Computed values

## Rb<sub>2</sub>ScInBr<sub>6</sub> [R-3]
PBEsol results
volume of the conventional unit cell (hexagonal axes, 30 atoms): 1062 Å³

## V2H [C2/m]
N12 results
cell volume V: 55.80 Å³
number of atoms in the cell: 6

## CsLi5Bi2 [P3m1]
B1WC results
conventional cell volume (8 atoms): 222.0 Å³

## CaHfPt<sub>2</sub>Sn [I-4m2]
rev-vdW-DF2 results
unit-cell volume: 222.7 Å³
number of atoms in the cell: 10

## lutetium carbodiimide (Lu<sub>2</sub>(CN<sub>2</sub>)<sub>3</sub>) [R32]
r²SCAN results
unit-cell volume (hexagonal axes): 500.3 Å³
number of formula units Z: 3

## Ge<sub>2</sub>Si<sub>3</sub> [Imma]
GFN1-xTB (tight binding) results
cell volume V: 458.4 Å³
number of formula units Z: 4

## gold dioxide (AuO<sub>2</sub>) [I4<sub>1</sub>/amd]
PBEsol results
unit cell volume: 164.2 Å³
number of formula units Z: 4
volume per atom: 13.68 Å³

## magnesium plumbide (Mg<sub>2</sub>Pb) [Fm-3m]
revPBE+D3 results
volume of the conventional unit cell (12 atoms): 308.4 Å³

## HgAs<sub>2</sub> [Pna2<sub>1</sub>]
PET-OMat-S (machine-learned potential) results
unit cell volume (Z = 4): 349.5 Å³

## CuPbF<sub>6</sub> [R-3]
PBEsol results
unit cell volume (hexagonal axes, 24 atoms): 354.2 Å³

## Zr<sub>4</sub>Pb<sub>2</sub>C<sub>3</sub> [P-3m1]
r2SCAN+rVV10 results
unit-cell volume: 154.7 Å³
number of atoms in the cell: 9

## RbIF [Fmmm]
r²SCAN results
unit cell volume (24 atoms): 730.6 Å³

## Mn<sub>4</sub>ZnAlC<sub>2</sub> [P-6m2]
r²SCAN results
unit cell volume: 91.20 Å³
number of formula units Z: 1

## Mg<sub>2</sub>As<sub>2</sub>O<sub>5</sub> [C2/c]
PBE results
unit cell volume (Z = 4): 638.6 Å³

## Pt<sub>4</sub>CuAl<sub>3</sub> [I4/mmm]
r²SCAN results
volume of the unit cell: 224.6 Å³
number of formula units Z: 2

## Cu<sub>2</sub>MgGeSe<sub>4</sub> [I-42m]
r²SCAN results
volume of the conventional unit cell (16 atoms): 361.8 Å³